First-principles data

Task: estimate the r2SCAN meta-GGA result for alpha-Zn₃P₂ (+2.4% strain along the [001] axis, no transverse cell relaxation).
Answer: avg. NN distance rNN 2.353 Å, shortest bond length from P to its first coordination sphere 2.324 Å and longest P–X distance (X = first-shell neighbor) 2.628 Å

Q: What does r2SCAN+rVV10 give for Cs5NpS6 in C2/m?
A: The hole effective mass at 7° from [10−1] is 2.6 m₀, the hole effective mass at 4° from [101] is 5.0 m₀ and the mh* along b is 8.0 m₀.

Task: estimate the HSE06 hybrid DFT result for Ga replacing In next to an O vacancy in bixbyite In₂O₃ (remark: shallow levels aren't counted).
Answer: charge state stable across the entire band gap 2 e

Task: estimate the HSE06 hybrid DFT result for Tl on Hf's site in amorphous HfO2 (remark: this method missed its lab check; a learned potential made the glass; only 2 of 6 sites gave a value).
Answer: spread (1σ) across sites of the vertical defect level above Ev for charge -1 to 0 0.19 eV

Task: estimate the r2SCAN meta-GGA result for CaLaY2 in R-3m.
Answer: Ca-3d N(EF) per eV per Ca atom 0.58, La-5d N(EF) per eV per La atom 1.02, La-4f N(EF) per eV per La atom 0.15 and Y-4d N(EF) per eV per Y atom 1.38

Task: estimate the HSE06 hybrid DFT result for the (103) face of tetragonal Bi₂O₂Te in I4/mmm (terminated by O over Bi, from the bulk band edges).
Answer: VBM depth below vacuum 4.4 eV

Task: estimate the r2SCAN and HSE06 result for tetragonal ZnCe₂BaS₅ in I4/mcm.
Answer: ε∞ 6.10, ionic dielectric constant 14.7, index of refraction 2.47, optical birefringence 0.052, below-gap reflectance 0.179 and electronic part of the polarisability (αel) 32.2 Å³ per formula unit

Q: What does r2SCAN+rVV10 give for the (100) face of orthorhombic Ni₂CoVSi₅ in Imm2 (7.6 Å slab)?
A: The average DOS within approximately ±0.2 eV of the Fermi level is 0.347 states/eV per atom.

Q: What does r2SCAN+SOC give for monoclinic BeCsBr₃ in C2/m?
A: The spin splitting of the valence band is 0.00 meV, the k-linear spin-splitting coefficient of the valence band is 0.00 eV Å, the spin splitting of the conduction band is 0.00 meV and the linear spin-splitting coefficient of the conduction band is 0.00 eV Å.

Q: What does HSE06+SOC give for conduction electrons in rhombohedral SnInSbSe in R3m?
A: The maximum power factor divided by relaxation time at 300 K is 1.4 ×10¹⁰ W/(m K² s), the maximum power factor divided by relaxation time at 600 K is 4.6 ×10¹⁰ W/(m K² s) and the maximum power factor divided by relaxation time at 900 K is 9.8 ×10¹⁰ W/(m K² s).

Task: estimate the r2SCAN+rVV10 result for a 4H SiC(0001)A/rhombohedral Ba₃Nb₂O₈(0001) stack.
Answer: interface separation energy 3.25 J/m2, smallest cross-interface atomic separation 1.68 Å and dipole-induced potential shift at the interface 2.68 eV

Q: What does r2SCAN meta-GGA give for Hf6Zr2Mn in P-62m?
A: The closest Hf–Mn contact distance is 2.92 Å and the closest Hf–Zr contact distance is 3.02 Å.

Q: What does PET-OMAD-S (machine-learned potential) give for rhombohedral In₄KRb₃As₄H₄ in R3m?
A: The elastic tensor component C44 is 14.35 GPa, the Poisson's ratio (Voigt–Reuss–Hill average) is 0.255, the longitudinal wave velocity of the polycrystalline aggregate is 3.316 km s⁻¹, the polycrystalline shear wave velocity is 1.902 km s⁻¹ and the Debye temperature from elastic constants is 213.6 K.

Q: What does r2SCAN with HSE06 band edges give for interstitial H in CoGeTe in Pbca (in the growth that favours it most)?
A: The formation energy at the VBM for charge state +1 is 1.02 eV and the formation energy at the VBM for charge state 0 is 1.80 eV.

Task: estimate the r2SCAN+rVV10 result for monoclinic Y₄Te₃Se₂S₂ in C2/m.
Answer: electron effective mass at 3° from [10−1] 0.18 m₀, electron effective mass along b 1.9 m₀ and electron effective mass at 3° from [101] 3.8 m₀

Task: estimate the r2SCAN meta-GGA result for hexagonal Sn₂Mn₆ScGe₄ in P6/mmm.
Answer: Mn quadrupolar coupling constant CQ (absolute value) 31.0 MHz, highest ν_NQR(Mn) 8.30 MHz, electric field gradient Vzz at Sn -5.51 ×10²¹ V/m² and quadrupole asymmetry parameter for tin 0.00

Q: What does r2SCAN meta-GGA give for ScZr2Cu in Immm?
A: The worst-axis ρ0λ is 18.3 ×10⁻¹⁶ Ω m².

Task: estimate the SCAN0 result for CrSCl in P3m1 (at 4 GPa).
Answer: calculated Eg 3.9 eV

Q: What does PET-MAD-S 1.6 (machine-learned potential) give for monoclinic Mo₄MgCa₃O₁₆ in C2 (+1.5% shear, axes [001] and [010])?
A: The ΔE vs. the undeformed cell is -0.417 meV atom⁻¹ and the stress in shear is -0.500 GPa.

Task: estimate the r2SCAN meta-GGA result for tetragonal Mo₅Nb₂V in I4/mmm.
Answer: resistivity ρ at 300 K 5 micro-ohm cm

Q: What does HSE06 hybrid DFT give for a vanadium vacancy in α-V₂Zn₂O₇ (remark: further charges may be stable)?
A: The (+/0) CTL above the VBM is 1.47 eV, the (+/0) CTL below the CBM is 2.56 eV, the (0/−) CTL above the VBM is 1.98 eV, the (0/−) CTL below the CBM is 2.06 eV, the (−/2−) CTL above the VBM is 2.91 eV and the (−/2−) CTL below the CBM is 1.12 eV.

Q: What does DFT (PBEsol) give for tetragonal ZnTiZr₄ in P4/mmm?
A: The minimum optical phonon frequency ω_min at the Γ point (imaginary modes negative) is 60.50 1/cm, the ab-plane electron-phonon resistivity at 300 K is 62.38 micro-ohm cm, the phonon-limited resistivity along the c axis at 300 K is 130.6 micro-ohm cm, the electron-phonon coupling parameter is 0.935 and the 300 K electron mean free path is 1.743 nm.

Q: What does r2SCAN meta-GGA give for Yb2P2O7 in C2/m?
A: The electric field gradient Vzz at P is 6.60 ×10²¹ V/m² and the quadrupole asymmetry parameter for phosphorus is 0.10.

Q: What does r2SCAN meta-GGA give for tetragonal ZnMg₁₅S₁₆ in P-42m?
A: The electron density-of-states effective mass is 0.28 m₀, the hole density-of-states effective mass is 6.05 m₀, the minimum energy separation to the next conduction band for states near the CBM is 0.20 eV, the effective electron mass mn* in the direction of lowest mass is 0.28 m₀, the electron effective mass in the heaviest direction is 0.28 m₀ and the abs(Ec↑ − Ec↓) is 0.00 eV.